Calculated properties

With r²SCAN, we obtain for Co2Hf2NbN5 (Cmc21) a net moment per formula unit of 0.00 μB. With r²SCAN+U, we obtain for Pb4BiFeTi4O15 (No. 35) a net moment per formula unit of 0.00 μB. Calculations on Co21Al2B6 (No. 225) with r²SCAN yield a net moment per formula unit of 26.04 μB. With revTPSS, we obtain for YZnGe (No. 194) a net moment per formula unit of 0.00 μB. With r²SCAN+U+rVV10, we obtain for Na2Co5O10 (P21/m) a net moment per formula unit of 0.00 μB. With r²SCAN, we obtain for CuNiGa4S8 (No. 5) a net moment per formula unit of 0.00 μB. Calculations on Na2SiB3 (No. 166) with r²SCAN yield a net moment per formula unit of 0.00 μB. With HSE06, we obtain for NbSbO5 (No. 2) a net moment per formula unit of 0.00 μB.